DFT results

[r2SCAN+rVV10] orthorhombic ordered Mg0.75Hg0.25Se(110) (#31), outermost layer HgSe, subsurface MgSe: tensile surface stress averaged over directions = 0.0 N/m
[r2SCAN meta-GGA] orthorhombic GdPd2Si(100) (#62), outermost layer Gd, subsurface Si: tensile surface stress averaged over directions = 1.6 N/m
[r2SCAN+rVV10] orthorhombic LaYTe3(001) (#63), outermost layer a half-occupied layer of LaTe, subsurface Te: tensile surface stress averaged over directions = -0.2 N/m
[r2SCAN meta-GGA] orthorhombic DyMnB4(110) (#55), outermost layer DyB, subsurface B: tensile surface stress averaged over directions = 2.2 N/m
[r2SCAN meta-GGA] tetragonal Pd5SnP(001) (#123), outermost layer a half-occupied layer of P, subsurface 2 Pd: tensile surface stress averaged over directions = 0.9 N/m
[r2SCAN+rVV10] tetragonal PbTe3(110) (#123), outermost layer PbTe3, subsurface PbTe3: tensile surface stress averaged over directions = 0.4 N/m
[r2SCAN meta-GGA] monoclinic YCuZn(010) (#12), outermost layer YCuZn, subsurface YCuZn: tensile surface stress averaged over directions = 0.6 N/m
[r2SCAN meta-GGA] tetragonal Zn2OSe(101) (#122), outermost layer a half-occupied layer of Zn, subsurface Se: tensile surface stress averaged over directions = 2.0 N/m
[r2SCAN meta-GGA] monoclinic Ti4Ta2C5(131) (#12), outermost layer Ti4Ta2C5, subsurface Ti4Ta2C5: tensile surface stress averaged over directions = 3.7 N/m
[r2SCAN meta-GGA] rhombohedral Zr4O(10-11) (#148), outermost layer a half-occupied layer of O, subsurface Zr, Zr, Zr and O: tensile surface stress averaged over directions = 1.6 N/m
[r2SCAN meta-GGA] tetragonal LaIr2B2C(110) (#139), outermost layer a half-occupied layer of Ir, subsurface LaB2C: tensile surface stress averaged over directions = 1.1 N/m
[r2SCAN meta-GGA] orthorhombic barium digermanate(001) (#64), outermost layer Ba, subsurface 2 O: tensile surface stress averaged over directions = 0.3 N/m
[r2SCAN meta-GGA] Ba2MnZn2As2O2 (I4/mmm), (101) surface, ending in half a plane of MnO over As: tensile surface stress averaged over directions = 1.0 N/m
[r2SCAN+rVV10] trigonal Pd2Te3(10-11) (#164), outermost layer a half-occupied layer of Pd, subsurface Te, Te, Pd and Te: tensile surface stress averaged over directions = 0.8 N/m
[r2SCAN meta-GGA] tetragonal CeIr2Si(001) (#141), outermost layer Ir, subsurface Ce: tensile surface stress averaged over directions = 1.9 N/m
[r2SCAN+rVV10] tetragonal CsAuI3 perovskite(112), outermost layer I, subsurface I and Cs2Au2I2: tensile surface stress averaged over directions = 0.0 N/m
[r2SCAN+rVV10] orthorhombic MgHg2Se3(100) (#44), outermost layer MgHg2Se3, subsurface MgHg2Se3: tensile surface stress averaged over directions = 0.3 N/m
[r2SCAN meta-GGA] AuCu3-type MgPd3(111), outermost layer MgPd3, subsurface MgPd3: tensile surface stress averaged over directions = 1.7 N/m
[r2SCAN meta-GGA] Ag3SnP7 (P21/m), (001) surface, ending in 3 Ag over 3 P: tensile surface stress averaged over directions = -0.6 N/m
[r2SCAN meta-GGA] L12 ScGa3(110) (#221), outermost layer a half-occupied layer of Ga, subsurface ScGa: tensile surface stress averaged over directions = 1.3 N/m
[r2SCAN meta-GGA] cubic Y6In2N(111) (#225), outermost layer Y3In, subsurface N: tensile surface stress averaged over directions = 0.8 N/m
[r2SCAN meta-GGA] rhombohedral Ti5C4N(10-11) (#166), outermost layer a half-occupied layer of N, subsurface Ti: tensile surface stress averaged over directions = -1.2 N/m
[r2SCAN meta-GGA] tetragonal Mo3Si4(101) (#139), outermost layer Si, subsurface Mo, Si, Mo, Si and Mo: tensile surface stress averaged over directions = 2.3 N/m
[r2SCAN+rVV10] triclinic ordered SnSe1.5S0.5(10-1) (#2), outermost layer 2 Se (out of Sn2Se3), subsurface Sn2Se (out of Sn2Se3) and S: tensile surface stress averaged over directions = 0.5 N/m